First-principles data

Calculations on Mo2Ta5 (space group R-3m, rhombohedral) with DFT-r2SCAN yield a volume per atom of 17 Å3/atom.